## GaInS2 (P-6m2)
r2SCAN+D3(BJ) results
calculated max. energy gap near EF: 1.411 eV
calculated energy of the lowest unoccupied state relative to the highest occupied state: 1.411 eV

## GeSi2N4 (Cc)
HSEsol results
calculated max. energy gap near EF: 4.973 eV
calculated energy of the lowest unoccupied state relative to the highest occupied state: 4.973 eV